1. Ni4O14PbTl3 (R-3m): r2SCAN+DMFT at 600 K, paramagnetic max. local √⟨m_z²⟩ (DMFT) 2.83 Bohr magnetons, largest long-lived local moment along one axis in paramagnetic DMFT 2.79 Bohr magnetons
2. CaSb2Sc (I4/mmm), ε_biax = +2.4% in the (001) plane: LDA (remark: doubtful) strain energy per atom 8.486 meV per atom
3. Co2GaSr (P63/mmc): r2SCAN nearest-neighbour Co–Ga distance 2.41 Å, nearest-neighbour Sr–Co distance 2.89 Å
4. Ca3Se4Sn (P4/mmm): vdW-DF3-opt1 calculated band-gap energy 0.37 eV
5. GeSi4Sn (P3m1): MS2 (remark: doubtful: it includes the strain energy of another functional's geometry) formation energy 0.13 eV per atom
6. NaLa2CuS4 (Cmcm): r2SCAN+rVV10 electron effective mass for density of states calculations 1.1 m0, conduction band effective density of states N_c at 300 K 3.1e+19 per cm³, energy separation between the two lowest conduction bands 0.00 eV, hole effective mass 1.4 m0, m_h* (DOS) 3.2 m0, effective density of states for holes at T = 300 K 1.4e+20 per cm³
7. Mo2O8SmTl (Pbcn): r2SCAN electron effective mass along c 1.9 m0, m_e*[100] 2.0 m0, electron effective mass along [010] 2.7 m0
8. BeSe4Zn3 (I-42m): r2SCAN stiffness coefficient c11 99.5 GPa, stiffness coefficient c12 53.4 GPa, stiffness coefficient c13 53.4 GPa, stiffness coefficient c33 98.4 GPa, stiffness coefficient c44 46.9 GPa, stiffness coefficient c66 47.1 GPa